With DFT (r2SCAN), we obtain for chalcopyrite Ga0.5Al0.5N (T/K = 300) a cubic anharmonic force as a percentage of the harmonic force at classical thermal displacements of 13, a percent of heat-carrying phonon scattering due to four-phonon processes of 2 and a Wigner coherence term as a percentage of total κ_L of 0.00. Calculations on MgMnO5P (space group Cc) (T/K = 600) with r2SCAN+U yield a cubic anharmonic force as a percentage of the harmonic force at classical thermal displacements of 19, a percent of heat-carrying phonon scattering due to four-phonon processes of 18 and a Wigner coherence term as a percentage of total κ_L of 35.